Calculated properties

We ran DFT-PBEsol on AlGaN2 [No. 160] (uniaxial [1-100] strain of +1%) and found that its longitudinal speed of sound in a polycrystal is 8.488 km/s, its transverse speed of sound in a polycrystal is 4.854 km/s and its elastic Debye temperature is 722.0 K.
We ran PET-OMAD-S (machine-learned potential) on B2 HgLu and found that its longitudinal speed of sound in a polycrystal is 2.901 km/s, its transverse speed of sound in a polycrystal is 1.454 km/s and its elastic Debye temperature is 170.4 K.